{"compound": "Sr₆PdPt₂", "space_group": "#162", "method": "r2SCAN", "ρλ along the worst axis [×10⁻¹⁶ Ω m²]": 64.9}